First-principles data

- HfCo2ZnGe2 in P-3m1: vdW-DF2 unit cell volume (6 atoms) 92.79 Å³
- BaSrSTe in R3m: MS1 unit cell volume (hexagonal axes, 12 atoms) 428.5 Å³
- Cs6MgGe6Si2 in Pbca: DFT-HSE06 unit cell volume 2572 Å³, number of atoms in the cell 60
- MgZrN2 in I4_1/amd: DFT (LDA) unit cell volume (Z = 4) 176.3 Å³
- LaRhSi3 in I4mm: DFT-r2SCAN unit cell volume 180.1 Å³, number of atoms in the cell 10, volume per atom 18.01 Å³
- CaCdZn10 in P6/mmm: DFT-PBE unit cell volume 212.7 Å³, number of formula units Z 1
- NbVRu4Zn2 in P4/mmm: DFT-PBEsol unit cell volume (Z = 1) 109.8 Å³
- TlBiS2 in R-3m: PET-MAD-S 1.6 (machine-learned potential) unit cell volume (hexagonal axes) 328.4 Å³, number of atoms in the cell 12, volume per atom 27.36 Å³